Simulation summary

compound; space group; method; result; lab value
beta-lithium aluminide (LiAl); Fd-3m; DFT-r2SCAN; "energy above the convex hull 0.0 meV atom⁻¹; cohesive energy 2.78 eV per atom; electronic DOS g(E_F) 0.16 per eV per atom; γ_bare 0.76 mJ/(mol K²); volumetric mass density 1.77 g/cm^3"; density = 1.725 g/cm³ (δ, cubic)
Zr3Ir2PdZn2Al; Amm2; DFT-r2SCAN; "energy above the convex hull 9 meV atom⁻¹; cohesive energy 5.47 eV per atom; electronic DOS g(E_F) 0.67 per eV per atom; γ_bare 14.13 mJ/(mol K²); volumetric mass density 9.92 g/cm^3; formation energy per atom including spin-orbit coupling -0.807 eV per atom"; -